orthorhombic Pt2 Ti3 Zn2 (space group No. 65) by r2SCAN meta-GGA => energy above hull 64 meV/atom, cohesive energy 4.71 eV/atom, states at Fermi level 0.48 per eV per atom, unenhanced Sommerfeld coefficient 7.98 mJ/(mol K²), density 10.44 g/cm³, formation energy with spin-orbit coupling -0.657 eV/atom
tetragonal As2 La1 Ni1 Ti1 (space group No. 119) by PBEsol+DMFT => electronic heat capacity coefficient γ 13.220 mJ/(mol K²)
monoclinic Ce2 Cr1 Se6 Tl3 (space group No. 12) by r²SCAN+rVV10 => energy above hull 61 meV/atom, cohesive energy 4.21 eV/atom, states at Fermi level 0.49 per eV per atom, unenhanced Sommerfeld coefficient 13.8 mJ/(mol K²), density 6.95 g/cm³, formation energy with spin-orbit coupling -1.194 eV/atom
Al2 Ge1 Mn1, (001) surface slab, thickness: approx. 8 Å, indexing: ordered cell by PBEsol+DMFT => electronic heat capacity coefficient γ 9.760 mJ/(mol K²)
trigonal As1 In2 Sb1 (space group No. 156) by DFT (PBEsol) => entropy at 298.15 K 169.36 J/(mol K)
LaYPtZn (space group Amm2) by r2SCAN meta-GGA => energy above hull 60 meV/atom, cohesive energy 4.60 eV/atom, states at Fermi level 0.88 per eV per atom, unenhanced Sommerfeld coefficient 8.32 mJ/(mol K²), density 8.26 g/cm³, formation energy with spin-orbit coupling -0.784 eV/atom
orthorhombic Ba1 F6 Pd1 Sr1 (space group No. 41) by r2SCAN meta-GGA => isochoric heat capacity (50 K) 53.1 J/(mol K), isochoric heat capacity (100 K) 117.0 J/(mol K), isochoric heat capacity (200 K) 177.3 J/(mol K), isochoric heat capacity (298 K) 199.8 J/(mol K), isochoric heat capacity (600 K) 217.8 J/(mol K), isochoric heat capacity (1000 K) 222.3 J/(mol K)
orthorhombic Fe1 Mn3 (space group No. 63) by r2SCAN meta-GGA => energy above hull 84 meV/atom, cohesive energy 3.50 eV/atom, states at Fermi level 0.63 per eV per atom, unenhanced Sommerfeld coefficient 5.88 mJ/(mol K²), density 6.99 g/cm³
cubic La3 Y1 (space group No. 221) by DFT (PBEsol) => mean linear thermal expansion coefficient at 300 K 7.029 10⁻⁶/K, mean Grüneisen parameter at 300 K 0.535, heat capacity at constant pressure at 300 K 103.12 J/(mol K), entropy at 298.15 K 214.88 J/(mol K)
cubic Ag1 Mg1 Rh1 Y1 (space group No. 216) by r2SCAN meta-GGA => energy above hull 95 meV/atom, cohesive energy 3.98 eV/atom, states at Fermi level 0.63 per eV per atom, unenhanced Sommerfeld coefficient 5.96 mJ/(mol K²), density 6.99 g/cm³
ReTiSe4 (space group Cmmm) by PBEsol+DMFT => electronic heat capacity coefficient γ 14.160 mJ/(mol K²)
orthorhombic lithium titanyl arsenate (LiTiO(AsO4)) (space group No. 62) by r2SCAN meta-GGA => vibrational entropy (50 K) 7.2 J/(mol K), vibrational entropy (100 K) 31.2 J/(mol K), vibrational entropy (200 K) 89.6 J/(mol K), vibrational entropy (298 K) 140.8 J/(mol K), vibrational entropy (600 K) 256.0 J/(mol K), vibrational entropy (1000 K) 351.2 J/(mol K)
orthorhombic Cs1 Eu1 In1 Te3 (space group No. 63) by r²SCAN+rVV10 => energy above hull 35 meV/atom, cohesive energy 3.46 eV/atom, states at Fermi level 0.36 per eV per atom, unenhanced Sommerfeld coefficient 5.16 mJ/(mol K²), density 5.41 g/cm³, formation energy with spin-orbit coupling -1.233 eV/atom
(11-20)-oriented rhombohedral Ag1 Al4 Co2 surface (space group No. 166), film thickness 5.6 Å by PBEsol+DMFT => electronic heat capacity coefficient γ 33.565 mJ/(mol K²)
tetragonal Ag12 Au3 Sn1 (space group No. 123) by r2SCAN meta-GGA => energy above hull 18 meV/atom, cohesive energy 3.03 eV/atom, states at Fermi level 0.27 per eV per atom, unenhanced Sommerfeld coefficient 10.1 mJ/(mol K²), density 11.75 g/cm³, formation energy with spin-orbit coupling -0.028 eV/atom
SrPd9Ga3 (space group C2/m) by r2SCAN meta-GGA => energy above hull 49 meV/atom, cohesive energy 4.20 eV/atom, states at Fermi level 0.38 per eV per atom, unenhanced Sommerfeld coefficient 11.8 mJ/(mol K²), density 9.88 g/cm³
orthorhombic B2 Mn2 Si1 (space group No. 65) by r2SCAN meta-GGA => energy above hull 77 meV/atom, cohesive energy 5.00 eV/atom, states at Fermi level 0.17 per eV per atom, unenhanced Sommerfeld coefficient 1.95 mJ/(mol K²), density 5.83 g/cm³
KGd2CuS4 (space group Cmcm) by r2SCAN meta-GGA => vibrational entropy (50 K) 29.6 J/(mol K), vibrational entropy (100 K) 93.6 J/(mol K), vibrational entropy (200 K) 198.4 J/(mol K), vibrational entropy (298 K) 270.4 J/(mol K), vibrational entropy (600 K) 404.8 J/(mol K), vibrational entropy (1000 K) 505.6 J/(mol K)
monoclinic N1 P2 Ti6 (space group No. 12) by r2SCAN meta-GGA => energy above hull 23 meV/atom, cohesive energy 5.66 eV/atom, states at Fermi level 0.69 per eV per atom, unenhanced Sommerfeld coefficient 14.58 mJ/(mol K²), density 4.85 g/cm³
tetragonal Be12 Ta1 (space group No. 139) by r2SCAN meta-GGA => energy above hull 0.0 meV/atom, cohesive energy 4.27 eV/atom, states at Fermi level 0.19 per eV per atom, unenhanced Sommerfeld coefficient 5.7 mJ/(mol K²), density 4.29 g/cm³, formation energy with spin-orbit coupling -0.150 eV/atom; vs experiment: density = 4.18 g/cm³ (X-ray density)
tetragonal Co3 Ir12 Ru1 (space group No. 123) by r2SCAN meta-GGA => energy above hull 30 meV/atom, cohesive energy 6.61 eV/atom, states at Fermi level 0.81 per eV per atom, unenhanced Sommerfeld coefficient 30.4 mJ/(mol K²), density 19.63 g/cm³, formation energy with spin-orbit coupling 0.002 eV/atom
monoclinic Br8 Li3 Mo1 (space group No. 3) by r²SCAN+U+rVV10 => energy above hull 104 meV/atom, states at Fermi level 0.41 per eV per atom, unenhanced Sommerfeld coefficient 11.6 mJ/(mol K²), density 4.09 g/cm³
(001)-oriented monoclinic Fe1 Ni1 Se4 surface (space group No. 14), film thickness 11.5 Å by PBEsol+DMFT => electronic heat capacity coefficient γ 17.406 mJ/(mol K²)
orthorhombic Ir3 Pt2 Rh2 (space group No. 65) by r2SCAN meta-GGA => energy above hull 70 meV/atom, cohesive energy 6.19 eV/atom, states at Fermi level 1.14 per eV per atom, unenhanced Sommerfeld coefficient 18.76 mJ/(mol K²), density 18.95 g/cm³, formation energy with spin-orbit coupling 0.036 eV/atom
trigonal Cu2 Ga1 Y3 (space group No. 164) by r2SCAN meta-GGA => energy above hull 42 meV/atom, cohesive energy 4.21 eV/atom, states at Fermi level 0.54 per eV per atom, unenhanced Sommerfeld coefficient 7.68 mJ/(mol K²), density 5.95 g/cm³
Fe5CoGe2 (space group Pn-3m) by r²SCAN, harmonic => ratio of the lowest phonon gap's upper edge to its lower (1 if there is no gap) by r2SCAN 1, zero-point energy by r2SCAN 37.1 meV per atom, vibrational entropy at 298 K by r2SCAN 230.4 J/(mol K)
cubic thorium(IV) oxide (ThO2) (space group No. 225) by r2SCAN meta-GGA => vibrational entropy (50 K) 4.8 J/(mol K), vibrational entropy (100 K) 17.4 J/(mol K), vibrational entropy (200 K) 44.1 J/(mol K), vibrational entropy (298 K) 66.6 J/(mol K), vibrational entropy (600 K) 113.4 J/(mol K), vibrational entropy (1000 K) 150.6 J/(mol K); vs experiment: standard entropy = 65.2 J/(mol K) (thorianite)
LaMgPtAl (space group C2/m) by r2SCAN meta-GGA => energy above hull 29 meV/atom, cohesive energy 4.59 eV/atom, states at Fermi level 0.57 per eV per atom, unenhanced Sommerfeld coefficient 5.40 mJ/(mol K²), density 7.15 g/cm³, formation energy with spin-orbit coupling -0.851 eV/atom
tetragonal copper magnesium tin selenide (Cu2MgSnSe4) (space group No. 82) by r2SCAN meta-GGA => isochoric heat capacity (50 K) 72.8 J/(mol K), isochoric heat capacity (100 K) 135.2 J/(mol K), isochoric heat capacity (200 K) 177.6 J/(mol K), isochoric heat capacity (298 K) 188.8 J/(mol K), isochoric heat capacity (600 K) 196.8 J/(mol K), isochoric heat capacity (1000 K) 198.4 J/(mol K)
cubic Si1 Te8 V4 (space group No. 216) by r²SCAN+rVV10 => energy above hull 71 meV/atom, cohesive energy 3.87 eV/atom, states at Fermi level 0.91 per eV per atom, unenhanced Sommerfeld coefficient 28.1 mJ/(mol K²), density 6.16 g/cm³, formation energy with spin-orbit coupling -0.431 eV/atom
MnAu4Zn (space group C2/m) by r2SCAN meta-GGA => energy above hull 21 meV/atom, cohesive energy 3.28 eV/atom, states at Fermi level 0.30 per eV per atom, unenhanced Sommerfeld coefficient 4.20 mJ/(mol K²), density 15.19 g/cm³, formation energy with spin-orbit coupling -0.225 eV/atom
rock-salt lanthanum monosulphide (LaS) by r²SCAN+rVV10 => vibrational entropy (50 K) 7.4 J/(mol K), vibrational entropy (100 K) 23.0 J/(mol K), vibrational entropy (200 K) 48.8 J/(mol K), vibrational entropy (298 K) 66.8 J/(mol K), vibrational entropy (600 K) 100.4 J/(mol K), vibrational entropy (1000 K) 125.6 J/(mol K); vs experiment: standard entropy = 73.2 J/(mol K) (cubic, 298 K)